First-principles data

With r²SCAN shifted to the HSE06 gap, we obtain for CaRuF6 [P312] a calculated energy difference ΔE (absorption onset minus band gap) of 0.03 eV, a direct optical absorption onset E_onset at 10 μm⁻¹ of 6.30 eV, an absorption coefficient at 589 nm from direct transitions of 0.00 per μm and an ideal solar cell efficiency for a 0.5 μm thick absorber with direct absorption only of 2.7 %.